bcc iron was studied in PBE, where its volume of the unit cell (2 atoms) equals 23.06 Å³.
TiTa2Mo in Fm-3m was studied in optB88-vdW, where its volume of the unit cell equals 272.3 Å³ and its number of atoms in the cell equals 16.
orthorhombic Al6SO2Se6 in Imm2 was studied in PBEsol, where its volume of the unit cell (30 atoms) equals 688.7 Å³.
monoclinic Ba2BiPbO6 in C2/m was studied in r2SCAN, where its volume of the unit cell equals 323.7 Å³ and its number of formula units Z equals 2.